DFT results

YPS4 (space group I4_1/acd), hafnium replacing yttrium, Wyckoff 8a (0, 0.25, 0.38), at the chemical potential limit that most favors the defect by r2SCAN with HSE06 band edges (remark: further charges may be stable) -> formation energy with the Fermi level at midgap 1.16 eV
CdxMg1−xTe (x = 0.5)/CdTe heterostructure, strained to CdTe (110) by HSE06+SOC -> electron barrier from Cd0.5Mg0.5Te into CdTe -0.449 eV, hole barrier from Cd0.5Mg0.5Te into CdTe -0.322 eV, calculated E_g(Cd0.5Mg0.5Te) 2.038 eV, calculated E_g(CdTe) 1.266 eV
FeNi4PdSb (space group P4/mmm) by DFT-r2SCAN -> density of states N(E) averaged over approximately E_F ± 0.4 eV 0.507 states/eV per atom, largest local spin magnetic moment μ_spin 3.351 Bohr magnetons
AuAsO4 (space group C2/c), sulfur replacing oxygen, Wyckoff position 8f (0.02, 0.23, 0.07), chemical potentials set by the host's decomposition products by r2SCAN with HSE06 band edges -> formation energy with the Fermi level at midgap 4.94 eV
Ti5Mn4Rh (space group P4/mmm) by DFT-r2SCAN -> V/N 14 A^3/atom
AgBi2GaO5 (space group Pc) by r2SCAN+rVV10 -> calculated density 8.37 g/cm3, decomposition energy ΔE_d (compound minus competing phases) 69 meV atom⁻¹, cohesive energy of the solid 4.17 eV per atom
Be3H2F4 (space group C2) by TASK -> calculated min. direct gap minus E_g (TASK mGGA) 0.03 eV
Ca2Ti3O8 (space group C2/m), (31-1)-oriented surface, 2 O termination above Ti by DFT-r2SCAN -> γ_surf 0.7 J/m^2
Fe3OF5 (space group Cmmm) by r2SCAN+U -> V/N 12 A^3/atom
SrGaAl (space group P-6m2) by DFT-r2SCAN -> N_4d(E_F) of Sr in states/(eV·Sr atom) 0.41, N_4s(E_F) of Ga in states/(eV·Ga atom) 0.006, N_4p(E_F) of Ga in states/(eV·Ga atom) 0.44, N_3p(E_F) of Al in states/(eV·Al atom) 0.38
SrCuAs (space group P6_3/mmc) by DFT-r2SCAN -> phonon free energy F_ph(50 K) 24 meV atom⁻¹, phonon free energy F_ph(100 K) 20 meV atom⁻¹, phonon free energy F_ph(200 K) -3 meV atom⁻¹, phonon free energy F_ph(298 K) -37 meV atom⁻¹, phonon free energy F_ph(600 K) -185 meV atom⁻¹, phonon free energy F_ph(1000 K) -441 meV atom⁻¹
SrHg2O2Cl2 (space group P2_1/c), lithium replacing mercury, Wyckoff 4e, x = 0.4, y = 0.67, z = 0.37 by DFT-HSE06 -> (0/-1) level relative to the valence band maximum 0.96 eV, (0/-1) level's depth below the conduction band minimum 2.12 eV
amorphous (HfO2)0.466(TiO2)0.398(Y2O3)0.136 by r2SCAN+rVV10 (remark: a learned potential made the glass) -> mass density (ρ) 6.616 g/cm3, Young's modulus (Y) 126.102 GPa, mean cation coordination number 6.211, avg. bond length 2.103 Å, energy of formation -3.628 eV per atom
CrBrI2 (space group Cmcm) by DFT-HSE06 (remark: not the ground state) -> calculated E_gap 1.6 eV
Mg2SrWO6 (space group C2/m) by rev-vdW-DF2 -> electron effective mass 0.93 m₀
Gd2HfO5 (space group Cmcm) by DFT-r2SCAN -> bulk modulus K 148 GPa